Computed values

ScTi3 (#59) / DFT (r2SCAN) / CIE 1976 lightness 80 / a* coordinate in CIELAB color space 0.00 / b* (CIELAB color) 0.00 / chroma C* 0.00
LaCuAgSi2 (I-4m2) / DFT (r2SCAN) / CIE 1976 lightness 74 / a* coordinate in CIELAB color space -1 / b* (CIELAB color) -2 / chroma C* 2
Y2IrPd3In2 (P3m1) / DFT (r2SCAN) / CIE 1976 lightness 77 / a* coordinate in CIELAB color space 1 / b* (CIELAB color) 2 / chroma C* 2
LuAg2 (I4/mmm) / DFT (r2SCAN) / CIE 1976 lightness 73 / a* coordinate in CIELAB color space 0.00 / b* (CIELAB color) -3 / chroma C* 3
Fe3Ir (#71) / DFT (r2SCAN) / CIE 1976 lightness 79 / a* coordinate in CIELAB color space 1 / b* (CIELAB color) 3 / chroma C* 3
Al4Ca2Cu3Pt (#115) / DFT (r2SCAN) / CIE 1976 lightness 87 / a* coordinate in CIELAB color space -1 / b* (CIELAB color) 8 / chroma C* 9
Cu2Mg3 (#148) / DFT (r2SCAN) / CIE 1976 lightness 95 / a* coordinate in CIELAB color space -1 / b* (CIELAB color) 3 / chroma C* 3
BiTh2N2 (I4/mmm) / DFT (r2SCAN) / CIE 1976 lightness 53 / a* coordinate in CIELAB color space -3 / b* (CIELAB color) -15 / chroma C* 16